Simulation summary

r²SCAN+rVV10 shifted to the HSE06 gap run on RbNaPuS3 (P21/m) finished: n (λ = 589 nm, E at 33° to c) = 2.15, refractive index n at 33° from [100] (λ = 589 nm) = 2.77, real part of the refractive index for E ∥ b at 589 nm = 2.81
r²SCAN+rVV10 shifted to the HSE06 gap run on NaBiMgCl6 (P-31c) finished: n_⊥c (λ = 589 nm) = 1.96, refractive index at 589 nm for light polarized along c = 1.89
r²SCAN shifted to the HSE06 gap run on SrGaO(BO3) (Pccn) finished: refractive index along the a axis at 589 nm = 1.65, real part of the refractive index for E ∥ b at 589 nm = 1.62, refractive index at 589 nm for light polarized along c = 1.66
r²SCAN+rVV10 shifted to the HSE06 gap run on K3AuSe2 (R-3c) finished: n_⊥c (λ = 589 nm) = 1.92, refractive index at 589 nm for light polarized along c = 2.36
r²SCAN+rVV10 shifted to the HSE06 gap run on Rb2SrUS4 (P2/m) finished: n (λ = 589 nm, E at 42° to c) = 2.00, refractive index n at 25° from [100] (λ = 589 nm) = 2.12, real part of the refractive index for E ∥ b at 589 nm = 2.19
r²SCAN shifted to the HSE06 gap run on Cd(HF)(AsF6)2 (P21/c) finished: n (λ = 589 nm, E at 39° to c) = 1.42, real part of the refractive index for E ∥ b at 589 nm = 1.42, refractive index n at 25° from [100] (λ = 589 nm) = 1.44
r²SCAN shifted to the HSE06 gap run on La2AgP2O (C2/m) finished: n (λ = 589 nm, E at 23° to c) = 3.71, refractive index n at 18° from [100] (λ = 589 nm) = 3.93, real part of the refractive index for E ∥ b at 589 nm = 3.93
r²SCAN shifted to the HSE06 gap run on K5Zr2F13 (C2/m) finished: 589 nm index of refraction with vibration direction nearly normal to (001) = 1.43, refractive index n at 6° from [100] (λ = 589 nm) = 1.44, real part of the refractive index for E ∥ b at 589 nm = 1.45